Computed values

[r2SCAN] monoclinic NiSbS (space group P2₁/c): n(S 3p) per atom summed over filled states = 4.6, occupied S 3p band center relative to the Fermi level = -4.58 eV
[r2SCAN+rVV10] C10H22MgN4O16P4 (space group P-1): n(N 2p) per atom summed over filled states = 3.4, centroid of the occupied N 2p PDOS (E_VBM = 0) = -6.18 eV, n(H 1s) per atom summed over filled states = 0.5, centroid of the occupied H 1s PDOS (E_VBM = 0) = -6.79 eV, n(C 2p) per atom summed over filled states = 2.8, centroid of the occupied C 2p PDOS (E_VBM = 0) = -5.20 eV
[r2SCAN] tetragonal Mn₂BaC₂ (space group I4/mmm): n(Ba 5p) per atom summed over filled states = 6.0, occupied Ba 5p band center relative to the Fermi level = -14.47 eV, n(Mn 3d) per atom summed over filled states = 5.7, occupied Mn 3d band center relative to the Fermi level = -3.06 eV, n(C 2p) per atom summed over filled states = 3.7, occupied C 2p band center relative to the Fermi level = -3.79 eV
[r2SCAN+rVV10] monoclinic C₁₁H₉N₅O₈ (space group Cc): n(C 2p) per atom summed over filled states = 2.5, centroid of the occupied C 2p PDOS (E_VBM = 0) = -5.48 eV, n(H 1s) per atom summed over filled states = 0.5, centroid of the occupied H 1s PDOS (E_VBM = 0) = -6.89 eV, n(O 2p) per atom summed over filled states = 4.4, centroid of the occupied O 2p PDOS (E_VBM = 0) = -4.10 eV
[r2SCAN] tetragonal Pt₇TiSi₂ (space group I4/mmm): n(Ti 3d) per atom summed over filled states = 2.7, occupied Ti 3d band center relative to the Fermi level = -3.27 eV, n(Pt 5d) per atom summed over filled states = 9.0, occupied Pt 5d band center relative to the Fermi level = -4.12 eV, n(Si 3p) per atom summed over filled states = 2.8, occupied Si 3p band center relative to the Fermi level = -5.59 eV
[r2SCAN] cubic GaTiMn₂ (space group Fm3̄m): n(Mn 3d) per atom summed over filled states = 5.7, occupied Mn 3d band center relative to the Fermi level = -2.38 eV, n(Ti 3d) per atom summed over filled states = 3.1, occupied Ti 3d band center relative to the Fermi level = -1.43 eV, n(Ga 4s) per atom summed over filled states = 1.3, occupied Ga 4s band center relative to the Fermi level = -7.33 eV
[r2SCAN+rVV10] monoclinic RuAg₃I₂Cl₆ (space group C2/m): n(Ag 4d) per atom summed over filled states = 9.8, occupied Ag 4d band center relative to the Fermi level = -3.00 eV, n(Ru 4d) per atom summed over filled states = 6.3, occupied Ru 4d band center relative to the Fermi level = -3.51 eV, n(I 5p) per atom summed over filled states = 5.3, occupied I 5p band center relative to the Fermi level = -2.14 eV
[r2SCAN] tetragonal Pt₉Y₂Sb (space group P4/mmm): n(Sb 5p) per atom summed over filled states = 3.0, occupied Sb 5p band center relative to the Fermi level = -5.90 eV